Crystal, Symmetry, Case, Method, Result
YAsS3, Ama2, at a temperature of 300 K, r2SCAN+rVV10, median mean free path of heat-carrying phonons 10 nm; median group velocity of heat-carrying phonons 1.9 km/s; median phonon lifetime (heat-carrying modes) 5.6 ps
MnBO3, C2/c, -, r2SCAN+U, average frequency weighted by the Mn partial VDOS 271 cm-1; average frequency weighted by the B partial VDOS 881 cm-1; average frequency weighted by the O partial VDOS 519 cm-1